DFT results

At the HSE06 hybrid DFT level, tetragonal ordered Ag2Te0.5S2.5 (#87) (at a pressure of 7.5 GPa) shows an electronic DOS in a window of about ±0.2 eV centered on the Fermi energy of 0.376 states/eV per atom.
At the r2SCAN with spin–orbit coupling level, C18H30N4S2 (P-1) shows a valence-band spin-splitting energy of 0.00 meV, a valence-band spin-splitting coefficient α of 0.00 eV Å, an energy separation of the spin-split conduction bands of 0.00 meV and a CB spin-splitting coefficient α of 0.00 eV Å.
At the r2SCAN meta-GGA level, the (11-21) face of hexagonal UNiAl (#189) (top layer 2 Ni, then 2 U) shows a work function φ of 3.3 eV.
According to r2SCAN meta-GGA, trigonal CuZr4S8 (#156) has a bulk modulus B0 of 47 GPa.